{"compound": "InV4C2P", "space_group": "P-6m2, No. 187", "method": "r2SCAN meta-GGA", "energy above hull (E_hull) [meV atom⁻¹]": 40, "cohesive energy [eV atom⁻¹]": 5.59, "DOS(E_F) [per eV per atom]": 0.56, "Sommerfeld constant without mass enhancement [mJ/(mol K²)]": 10.64, "density [g cm⁻³]": 6.40}
{"compound": "SnPt", "space_group": "Pnma, No. 62", "method": "r2SCAN meta-GGA", "energy above hull (E_hull) [meV atom⁻¹]": 77, "cohesive energy [eV atom⁻¹]": 5.00, "DOS(E_F) [per eV per atom]": 0.22, "Sommerfeld constant without mass enhancement [mJ/(mol K²)]": 1.04, "density [g cm⁻³]": 13.31, "formation energy with SOC [eV atom⁻¹]": -0.488, "experiment": "SnPt (NiAs type, P63/mmc): formation enthalpy = -117 kJ/mol (298 K); SnPt (niggliite, nickeline group, P63/mmc): density = 13.18 g/cm³"}
{"compound": "CuPtTiMg", "space_group": "F-43m, No. 216", "method": "r2SCAN meta-GGA", "energy above hull (E_hull) [meV atom⁻¹]": 32, "cohesive energy [eV atom⁻¹]": 4.56, "DOS(E_F) [per eV per atom]": 0.73, "Sommerfeld constant without mass enhancement [mJ/(mol K²)]": 6.88, "density [g cm⁻³]": 9.15, "formation energy with SOC [eV atom⁻¹]": -0.559}
{"compound": "Pd2FeY6", "space_group": "P2_1/c, No. 14", "method": "r2SCAN meta-GGA", "energy above hull (E_hull) [meV atom⁻¹]": 125, "cohesive energy [eV atom⁻¹]": 4.48, "DOS(E_F) [per eV per atom]": 0.79, "Sommerfeld constant without mass enhancement [mJ/(mol K²)]": 16.83, "density [g cm⁻³]": 5.63}